* triclinic C₆H₁₀Cu₄I₄N₈S₂ (P1̄, triclinic): r²SCAN+rVV10 electrons per atom (filled shells, H 1s) 0.6, band centre from the valence band top (filled shells, H 1s) -6.94 eV, electrons per atom (filled shells, S 3p) 3.8, band centre from the valence band top (filled shells, S 3p) -4.33 eV, electrons per atom (filled shells, I 5p) 5.5, band centre from the valence band top (filled shells, I 5p) -2.81 eV
* triclinic C₁₈H₂₄CuN₂O₁₂ (P1̄, triclinic): r²SCAN+rVV10 electrons per atom (filled shells, C 2p) 2.5, band centre from the valence band top (filled shells, C 2p) -5.60 eV, electrons per atom (filled shells, O 2p) 4.8, band centre from the valence band top (filled shells, O 2p) -3.88 eV